tetragonal Zn2OS (space group I-42d, #122); GGA-PBEsol; lowest optical phonon at the zone centre (negative if imaginary) 96.75 cm⁻¹
Ca2MgNAs (space group P4/mmm); GGA-PBEsol; lowest optical phonon at the zone centre (negative if imaginary) 56.79 cm⁻¹
orthorhombic Sc3P2Se (space group Immm, #71); GGA-PBEsol; lowest optical phonon at the zone centre (negative if imaginary) 122.1 cm⁻¹
trigonal ScZr2N3 (space group P-3m1, #164), at the lattice parameters of YZr2N3; GGA-PBEsol; lowest optical phonon at the zone centre (negative if imaginary) 124.8 cm⁻¹
tetragonal Li2HfZn3 (space group P4/mmm, #123); r²SCAN; lowest optical phonon at the zone centre (negative if imaginary) 78.04 cm⁻¹
orthorhombic La2InGa3Al4 (space group Amm2, #38), -0.8% strain applied along the [001] axis; GGA-PBEsol; lowest optical phonon at the zone centre (negative if imaginary) 69.85 cm⁻¹
tetragonal Cu4S3O (space group I-42m, #121), at a pressure of 5 GPa; HSE; lowest optical phonon at the zone centre (negative if imaginary) 99.46 cm⁻¹
rhombohedral SnZnS2 (space group R3m, #160), at a pressure of 1 GPa; rVV10; lowest optical phonon at the zone centre (negative if imaginary) 39.80 cm⁻¹
tetragonal Ta2Si (space group I4/mcm, #140), (001) plane strained biaxially by +3%; PET-OMAD-S (machine-learned potential); lowest optical phonon at the zone centre (negative if imaginary) 95.25 cm⁻¹
Pb2Sn2SeTe3 (space group R3m), -1% biaxial strain in the (0001) plane; r²SCAN; lowest optical phonon at the zone centre (negative if imaginary) 27.44 cm⁻¹
monoclinic Au4H4SeS3 (space group Cm, #8), (100) in-plane biaxial strain of -2.4%, no out-of-plane cell relaxation; r2SCAN+D3(BJ); lowest optical phonon at the zone centre (negative if imaginary) 39.00 cm⁻¹
tetragonal Pt2AgZn (space group P4/mmm, #123), at a pressure of 6 GPa; SOGGA; lowest optical phonon at the zone centre (negative if imaginary) 82.53 cm⁻¹
NaPbIrH6 (space group P3m1); PET-OMAD-S (machine-learned potential); lowest optical phonon at the zone centre (negative if imaginary) 71.23 cm⁻¹
orthorhombic RbNa2H3 (space group Immm, #71); DFT-LDA; lowest optical phonon at the zone centre (negative if imaginary) 80.12 cm⁻¹
rhombohedral MoGeO2 (space group R-3m, #166), -3% strain applied along the [11-20] axis; GGA-PBEsol; lowest optical phonon at the zone centre (negative if imaginary) 74.74 cm⁻¹
tetragonal ordered BeS0.5Se0.5 (space group P-4m2, #115), at a pressure of 4 GPa; GGA-PBEsol; lowest optical phonon at the zone centre (negative if imaginary) 176.9 cm⁻¹; mean lattice thermal conductivity at 300 K 112.9 W/(m K); lattice thermal conductivity across the c axis at 300 K 128.5 W/(m K); lattice thermal conductivity along the c axis at 300 K 81.52 W/(m K); mean lattice thermal conductivity at 300 K with a single isotope of each element 160.0 W/(m K)
rhombohedral Na3MoO3F3 (space group R3, #146); r²SCAN; lowest optical phonon at the zone centre (negative if imaginary) 129.8 cm⁻¹; mean electronic relative permittivity 2.444; long-wavelength refractive index (mean over directions) 1.563; birefringence (extraordinary less ordinary index) -0.091
NdIrSi3 (space group I4mm), on the lattice of NdCoSi3; GGA-PBEsol; lowest optical phonon at the zone centre (negative if imaginary) 120.3 cm⁻¹
tetragonal SrGaAlSe4 (space group P4/nbm, #125); r²SCAN; lowest optical phonon at the zone centre (negative if imaginary) 50.43 cm⁻¹; mean electronic relative permittivity 5.375; long-wavelength refractive index (mean over directions) 2.318; birefringence (extraordinary less ordinary index) 0.245
tetragonal Mg2Rh (space group I4/mcm, #140); GGA-PBEsol; lowest optical phonon at the zone centre (negative if imaginary) 90.10 cm⁻¹; resistivity from phonons at 300 K (in the basal plane) 5.190 μΩ cm; resistivity from phonons at 300 K (along c) 10.84 μΩ cm; electron-phonon coupling constant λ 0.186; electrons' mean free path at 300 K 19.65 nm
tetragonal Zr5Co (space group P4/mmm, #123); EAM (force field); lowest optical phonon at the zone centre (negative if imaginary) 76.75 cm⁻¹
orthorhombic LuTaN2O (space group Pmc2_1, #26); HSE; lowest optical phonon at the zone centre (negative if imaginary) 75.37 cm⁻¹
tetragonal Ti2CrPt9 (space group P4/mmm, #123); MACE-MPA-0 (machine-learned potential); lowest optical phonon at the zone centre (negative if imaginary) 64.87 cm⁻¹
ZrCl4 (space group I-42m), at 8 GPa; rVV10; lowest optical phonon at the zone centre (negative if imaginary) 81.49 cm⁻¹
rhombohedral ScAlPAs (space group R3m, #160); GGA-PBEsol; lowest optical phonon at the zone centre (negative if imaginary) 19.13 cm⁻¹; mean electronic relative permittivity 9.378; long-wavelength refractive index (mean over directions) 3.062
rhombohedral TcAgF6 (space group R-3, #148); MACE-MPA-0 (machine-learned potential); lowest optical phonon at the zone centre (negative if imaginary) 50.84 cm⁻¹
hexagonal TiN (space group P-6m2, #187), at the lattice parameters of MoN; r²SCAN; lowest optical phonon at the zone centre (negative if imaginary) 377.4 cm⁻¹
orthorhombic Sr2HfSe4 (space group Pbam, #55); r²SCAN; lowest optical phonon at the zone centre (negative if imaginary) 10.78 cm⁻¹; mean electronic relative permittivity 6.174; long-wavelength refractive index (mean over directions) 2.485
orthorhombic ordered Ge0.3Si0.7 (space group Imm2, #44); Tersoff (force field); lowest optical phonon at the zone centre (negative if imaginary) 104.3 cm⁻¹
tetragonal MgIn2Se4 (space group I-42m, #121), (110) plane strained biaxially by -0.8%; HISS; lowest optical phonon at the zone centre (negative if imaginary) 69.15 cm⁻¹
MoNi5 (space group Cmmm), at 2 GPa; HSE; lowest optical phonon at the zone centre (negative if imaginary) 163.8 cm⁻¹
CdBe3S3Se (space group Pmm2); GGA-PBEsol; lowest optical phonon at the zone centre (negative if imaginary) 65.34 cm⁻¹; mean electronic relative permittivity 5.920; long-wavelength refractive index (mean over directions) 2.433